First-principles data

Q: What does r²SCAN+rVV10 give for orthorhombic Hf2O3Te [Pcca]?
A: The net moment per formula unit is 0.00 μB.

Task: estimate the r²SCAN+U result for monoclinic GaCr(HF2)F5 [Pc].
Answer: net moment per formula unit 0.00 μB

Task: estimate the r²SCAN result for orthorhombic Zr3FeN [Cmcm].
Answer: net moment per formula unit 0.00 μB

Q: What does r²SCAN give for rhombohedral ThW6S8 [R-3]?
A: The net moment per formula unit is 0.00 μB.

Task: estimate the r²SCAN result for hexagonal Fe5Pd [P6/mmm].
Answer: net moment per formula unit 14.14 μB

Q: What does r²SCAN give for orthorhombic Hf6Ge7Se7 [Amm2]?
A: The net moment per formula unit is 0.00 μB.

Q: What does r²SCAN+rVV10 give for orthorhombic TlBO2 [Pnma]?
A: The net moment per formula unit is 0.00 μB.

Task: estimate the r²SCAN result for monoclinic Cr2UWO8 [P2] (remark: the magnetic order is undecided).
Answer: net moment per formula unit 8.00 μB

Task: estimate the r²SCAN+U result for LaYCoAlO6 [P21].
Answer: net moment per formula unit 0.00 μB

Task: estimate the r²SCAN+U result for monoclinic Sm2NiCoO6 [P21/c] (remark: 4f moments left out).
Answer: net moment per formula unit 3.0 μB

Task: estimate the r²SCAN result for cubic AgAl3 [Pm-3m].
Answer: net moment per formula unit 0.00 μB

Task: estimate the r²SCAN result for monoclinic HfGe4O10 [C2/m].
Answer: net moment per formula unit 0.00 μB